Experiment gives BaTiO3 (P4mm) a formation enthalpy of -1659.8 kJ/mol (298 K). At the r2SCAN level, BaTiO3 (Amm2, no. 38) shows an E_f of -3.40 eV per atom.
According to r2SCAN, Hf2Sn2N (P-3m1, no. 164) has a density of 10.00 g cm⁻³, a crystal binding energy relative to isolated atoms of 5.56 eV per atom and a Fermi-level density of states of 0.333 per eV per atom.
According to r²SCAN+rVV10, Ba2BiH (P4/nmm, no. 129) has an average volume per atom of 32.7 Å^3/atom.
At the r2SCAN level, ZrV2C3 (I4/mmm, no. 139) shows a density of electronic states g(E) within roughly 0.2 eV on either side of the Fermi level of 0.559 states/eV per atom, a Voigt–Reuss–Hill shear modulus of 180.7 GPa, a VRH Young's modulus of 439.6 GPa, an elastic stiffness coefficient c11 of 495.6 GPa, an elastic stiffness coefficient c12 of 157.6 GPa and an elastic stiffness coefficient c13 of 120.5 GPa.
According to r²SCAN+rVV10, averaged at 300 K, IrSBr (Pmmn) has a direction-averaged hole mass of 0.19 m₀.
According to PBE+D3(BJ), a 2D sheet of MoSTe (P-3m1, no. 164) (3 ML) has a cleavage energy Ecl of 0.60 J/m².
According to r²SCAN+rVV10, Hf3InN (Cmcm, no. 63) has a solar absorptivity of a planar surface of 49 %, a plasmonic quality factor −ε1/ε2 at 633 nm of 0.00 and a R(633 nm) of 50 %.
According to r2SCAN, fluorite CeO2 has a lowest zone-centre optic mode frequency (negative when imaginary) of 270.9 cm^-1.
Experimentally, CaNb2O6 (orthorhombic, Pbcn) has a density of 4.78 g/cm³ (single crystal, X-ray density, X-ray diffraction). According to HSE06, CaNb2O6 (P-3, no. 147) has a calculated smallest valence-to-conduction band separation at the same k-point of 5.49 eV, a density of 4.45 g cm⁻³ and a formation energy ΔEcp relative to the most competing phases of 22 meV/atom.
According to vdW-DF-cx, K3OBr (Pm-3m, no. 221) has a calculated Eg of 1.05 eV.
At the r²SCAN+rVV10 level, I2O5 (P2_1/c, no. 14) shows a calculated Eg of 3.17 eV.
According to r2SCAN, HfS (P-6m2, no. 187) (in the TiS lattice) has an avg. NN distance rNN of 2.477 Å and an average Hf-site bond length (6 nearest neighbors) of 2.477 Å.